DFT results

Crystal  Symmetry  System  Method  Remark  Result
Sc$_{8}$PtAg$_{2}$  C2/m  -  DFT-r2SCAN  -  average Sc Bader charge 1.23 e; average Pt Bader charge -3.71 e; average Ag Bader charge -3.07 e
Pt$_{2}$GeO$_{6}$  C2/m  holes  HSE06 + spin-orbit coupling  -  S (900 K, doping 1e+18 cm⁻³) 817 μV K⁻¹; S (900 K, doping 1e+19 cm⁻³) 618 μV K⁻¹; S (900 K, doping 1e+20 cm⁻³) 420 μV K⁻¹; S (900 K, doping 1e+21 cm⁻³) 223 μV K⁻¹
GeZr$_{3}$C$_{3}$Sn  Amm2  -  HISS  -  computed electronic band gap 0.00 eV
Y$_{3}$Pd$_{7}$Au$_{2}$  R$\bar{3}$m  -  DFT-r2SCAN  -  imaginary dielectric function ε$_{2}$ (interband only) at 0.5 eV 92; imaginary dielectric function ε$_{2}$ (interband only) at 0.75 eV 61; imaginary dielectric function ε$_{2}$ (interband only) at 1 eV 46; imaginary dielectric function ε$_{2}$ (interband only) at 1.25 eV 37; imaginary dielectric function ε$_{2}$ (interband only) at 1.5 eV 27; imaginary dielectric function ε$_{2}$ (interband only) at 2 eV 20
Y$_{2}$Pt$_{2}$In (110)  P4/mbm  terminated by half a plane of In over Y  DFT-r2SCAN  -  outward relaxation of surface In atoms relative to the slab center -0.13 Å
GdBiI$_{6}$  C2  -  r²SCAN+rVV10  -  formation energy from the elements -1.05 eV per atom
a-Hf$_{0.1818}$Si$_{0.1818}$N$_{0.1818}$O$_{0.4545}$  -  Hf antisite on the Si site  DFT-HSE06  this method missed its lab check in oxides; a learned potential made the glass; only 3 of 6 sites gave a value  site-to-site standard deviation of the vertical transition level (+1 → 0) relative to the valence band maximum 0.10 eV; site-to-site standard deviation of the vertical transition level (-1 → 0) relative to the valence band maximum 0.75 eV
Co$_{4}$Rh  I4/m  -  DFT-PBEsol  -  density of electronic states g(E) within roughly 0.4 eV on either side of the Fermi level 1.299 states/eV per atom; spin polarization ratio near the Fermi energy -38.76 %; highest Gamma-point phonon wavenumber of the calculated cell 248.8 cm-1; maximum atom-resolved spin moment 1.760 μB